r²SCAN predicts that HoIn [Pm-3m] has an abs. cross section per particle volume (small sphere in water, 400–700 nm) of 13 μm²/μm³ and an abs. cross section per particle volume (small sphere in water, 700–1350 nm) of 3.5 μm²/μm³.
r²SCAN gives Fe1 Ru1 Sc1 Zr1 [F-43m, cubic] an abs. cross section per particle volume (small sphere in water, 400–700 nm) of 10 μm²/μm³ and an abs. cross section per particle volume (small sphere in water, 700–1350 nm) of 5.7 μm²/μm³.
r²SCAN gives Au3 Ga4 Sb1 Sr2 [P-4m2, tetragonal] an abs. cross section per particle volume (small sphere in water, 400–700 nm) of 17 μm²/μm³ and an abs. cross section per particle volume (small sphere in water, 700–1350 nm) of 5.0 μm²/μm³.
r²SCAN gives Mo1 Nb6 Ti2 [P-1, triclinic] an abs. cross section per particle volume (small sphere in water, 400–700 nm) of 14 μm²/μm³ and an abs. cross section per particle volume (small sphere in water, 700–1350 nm) of 3.7 μm²/μm³.
r²SCAN gives In4 Mg3 [I4/mmm, tetragonal] an abs. cross section per particle volume (small sphere in water, 400–700 nm) of 4.6 μm²/μm³ and an abs. cross section per particle volume (small sphere in water, 700–1350 nm) of 1.4 μm²/μm³.
r²SCAN gives Cd4 Pt1 [Im-3m, cubic] an abs. cross section per particle volume (small sphere in water, 400–700 nm) of 16 μm²/μm³ and an abs. cross section per particle volume (small sphere in water, 700–1350 nm) of 1.6 μm²/μm³.
r²SCAN gives NiRhCu2 [C2/m] an abs. cross section per particle volume (small sphere in water, 400–700 nm) of 16 μm²/μm³ and an abs. cross section per particle volume (small sphere in water, 700–1350 nm) of 3.5 μm²/μm³.
r²SCAN gives Dy1 Ga2 Pd1 [Cmcm, orthorhombic] an abs. cross section per particle volume (small sphere in water, 400–700 nm) of 17 μm²/μm³ and an abs. cross section per particle volume (small sphere in water, 700–1350 nm) of 5.7 μm²/μm³.
r²SCAN gives Cu3 Mn1 Na1 S4 [P-43m, cubic] an abs. cross section per particle volume (small sphere in water, 400–700 nm) of 10 μm²/μm³ and an abs. cross section per particle volume (small sphere in water, 700–1350 nm) of 11 μm²/μm³.
r²SCAN predicts that Fe1 Nb1 Ni1 Rh1 [Pmmm, orthorhombic] has an abs. cross section per particle volume (small sphere in water, 400–700 nm) of 7.2 μm²/μm³ and an abs. cross section per particle volume (small sphere in water, 700–1350 nm) of 2.4 μm²/μm³.
r²SCAN gives Au3 Pd4 Ti2 [C2/m, monoclinic] an abs. cross section per particle volume (small sphere in water, 400–700 nm) of 8.5 μm²/μm³ and an abs. cross section per particle volume (small sphere in water, 700–1350 nm) of 3.6 μm²/μm³.
r²SCAN predicts that Nb4WMo3 [P4/mmm] has an abs. cross section per particle volume (small sphere in water, 400–700 nm) of 12 μm²/μm³ and an abs. cross section per particle volume (small sphere in water, 700–1350 nm) of 3.8 μm²/μm³.